Ba5Mg4In4 (space group I4/m); r2SCAN; states at the Fermi level per eV per atom of its element (Ba 5d) 0.80; states at the Fermi level per eV per atom of its element (In 5s) 0.020; states at the Fermi level per eV per atom of its element (In 5p) 1.16
La6Si2ON (space group Fm-3m); r2SCAN; states at the Fermi level per eV per atom of its element (La 5d) 0.86; states at the Fermi level per eV per atom of its element (La 4f) 0.16; states at the Fermi level per eV per atom of its element (Si 3p) 0.28; states at the Fermi level per eV per atom of its element (O 2p) 0.043; states at the Fermi level per eV per atom of its element (N 2p) 0.058